Crystal & Symmetry & Theory & Bulk modulus K [GPa] \\
\hline
YCaSi$_{4}$ & I$\bar{4}$m2, No. 119 & DFT (r2SCAN) & 78 \\
SrAuAs & P63/mmc & DFT (r2SCAN) & 63 \\